DFT results

r2SCAN meta-GGA run on YPt2Al5 [Immm, orthorhombic] finished: states at Fermi level with spin-orbit coupling = 0.26 per eV per atom, cohesive energy with spin-orbit coupling = 4.96 eV/atom
r2SCAN meta-GGA run on Rh5PdGa4 [P4/mmm, tetragonal] finished: unscreened plasma energy of free electrons = 3.98 eV, least unscreened plasma energy over polarisations = 2.54 eV, lowest plasmon = 19.44 eV, plasmonic quality −ε1/ε2 at 633 nm = 0.10, sunlight absorbed by an opaque piece = 41 %, daylight through a 10 nm film = 25 %
r2SCAN meta-GGA run on ScCrMn [Amm2, orthorhombic] finished: largest atomic moment = 3.61 μB, magnetisation = 0.00 T, size of the spin polarisation at Fermi level = 0.00 %
HSE06 hybrid DFT run on Na2BeS2 [Ibam, orthorhombic] finished: calculated band gap = 4.73 eV
r2SCAN meta-GGA run on K2Pt [Fm-3m, cubic] finished: electron Frohlich coupling = 1.86, electron polaron binding = 29 meV, electron polaron mass = 0.71 m_e, hole Frohlich coupling = 7.30, mean longitudinal polar phonon = 15 meV
r2SCAN+U shifted to the HSE06 gap run on CsRbFeF6 [I-4m2, tetragonal] finished: calculated onset above band gap = 0.18 eV, onset of direct absorption at 10 per μm = 4.01 eV, direct absorption at 589 nm = 0.12 per μm, efficiency of an ideal solar cell 0.5 μm thick by direct absorption = 6.1 %
r2SCAN+rVV10 run on Ag(BF4)2 [C2/m, monoclinic] (remark: has imaginary modes) finished: most imaginary phonon frequency = -34 cm-1, highest phonon frequency = 1273 cm-1, highest longitudinal phonon frequency at gamma = 1266 cm-1
r2SCAN meta-GGA run on AcTc2O8I [P-3m1, trigonal] finished: electrons per atom (filled shells, O 2p) = 4.6, band centre from the valence band top (filled shells, O 2p) = -3.56 eV, electrons per atom (filled shells, I 5p) = 5.3, band centre from the valence band top (filled shells, I 5p) = -0.23 eV
r2SCAN+rVV10 run on SrCa5Bi6 [P2/m] finished: states at the Fermi level = 0.27 per eV per atom
r2SCAN meta-GGA run on CaAg2RhF8 [P2/m, monoclinic] finished: mean spins with what they induce (Ag) = 0.38 μB, mean spins with what they induce (Rh) = 0.24 μB
r2SCAN meta-GGA run on FeRu4Al5 [P4/mmm, tetragonal] finished: resistivity times mean free path along worst axis = 23.1 ×10⁻¹⁶ Ω m²
r2SCAN with HSE06 band edges run on CuInW2O8 [C2/c, monoclinic], V_In center, under the most favorable growth conditions for the defect (remark: further charges may be stable) finished: formation energy with Fermi level in mid gap = 0.05 eV
HSE06 hybrid DFT run on K2TeBr4I2(0 0 1) slab [C2/m, monoclinic], film 6.4 angstroms in thickness finished: calculated smallest direct gap = 2.868 eV
r2SCAN meta-GGA run on BaYPd2P2 [P-3m1, trigonal] finished: wavelength (dip in reflectance) = 410 nm, reflectance (dip in reflectance) = 23 %
r2SCAN meta-GGA run on V2Pd8As [Immm, orthorhombic] finished: electrons per atom (filled shells, As 4p) = 3.4, band centre from the Fermi level (filled shells, As 4p) = -5.17 eV
r2SCAN+rVV10 run on Rb3Re2NCl10 [I4/mmm] finished: mean Bader basin volume (Rb) = 26.8 Å³, mean Bader basin volume (Re) = 12.4 Å³, mean Bader basin volume (N) = 13.9 Å³, mean Bader basin volume (Cl) = 30.1 Å³
r2SCAN meta-GGA run on VCo3Be2 [Pmma, orthorhombic] finished: density = 7.03 g/cm³, energy above competing phases = 53 meV/atom, cohesive energy = 4.61 eV/atom, states at Fermi level = 0.12 per eV per atom
r2SCAN meta-GGA run on In3O2F5 [Pnma, orthorhombic] finished: r2SCAN gap without the coupling = 2.11 eV
r2SCAN meta-GGA run on CaV4O10(0 1 1) slab [Pmm2, orthorhombic], outermost layer half a layer of O, subsurface VO and O finished: work function = 6.32 eV
r2SCAN meta-GGA run on UIr2Si2 [I4/mmm, tetragonal] finished: calculated band gap = 0.00 eV; vs observed: UIr2Si2 (CaBe2Ge2 type, P4/nmm): band gap = 0 eV (a metal, no gap)
r2SCAN+U run on Zn2Mo3O8 [P63mc] finished: hole Frohlich coupling = 4.57, mean longitudinal polar phonon = 64 meV
r2SCAN meta-GGA run on Ba4PBiO [I4mm, tetragonal], [100]–[001] shear strain: +1.5% finished: lowest optical phonon at the zone centre (negative if imaginary) = 31.68 cm⁻¹
r2SCAN+rVV10 and r2SCAN run on Ba3Hf2Se7 [I4/mmm, tetragonal] finished: strongest infrared line = 229 cm-1, strongest infrared line's intensity = 2033 km/mol, total infrared intensity = 5787 km/mol, highest polar longitudinal frequency = 276 cm-1
r2SCAN meta-GGA run on ScVP [P4/nmm] finished: interband ε2 (3 eV) = 18, interband ε2 (5 eV) = 7.8